DFT results

Task: estimate the r2SCAN meta-GGA result for orthorhombic LaBiF$_{6}$ [Amm2] (remark: signs depend on the cell's orientation).
Answer: d$_{31}$ (SHG) -0.75 pm/V, d$_{32}$ (SHG) -0.54 pm/V and d$_{33}$ (SHG) 0.43 pm/V

Task: estimate the vdW-DF-cx result for α-cadmium phosphide.
Answer: enthalpy of formation 0.0 eV/atom
Experiment gives it a formation enthalpy of -27.4 kcal/mol (298 K).

Q: What does r2SCAN meta-GGA give for hexagonal LiAg$_{2}$Sb [P6$_{3}$/mmc]?
A: The D$_{calc}$ is 7.23 g cm⁻³, the energy relative to competing phases is 87 meV/atom, the atomisation energy per atom is 2.63 eV/atom and the DOS(E$_{F}$) is 0.20 per eV per atom.

Task: estimate the r²SCAN+rVV10 result for a-InSbTeSe (atomic ratio In:Sb:Te:Se = 17:12:63:8) (remark: a learned potential made the glass).
Answer: c$_{v}$ (harmonic, 100 K) 0.172 J/(g K), c$_{v}$ (harmonic, 150 K) 0.189 J/(g K), c$_{v}$ (harmonic, 200 K) 0.196 J/(g K), c$_{v}$ (harmonic, 250 K) 0.200 J/(g K), c$_{v}$ (harmonic, 300 K) 0.202 J/(g K) and c$_{v}$ (harmonic, 400 K) 0.204 J/(g K)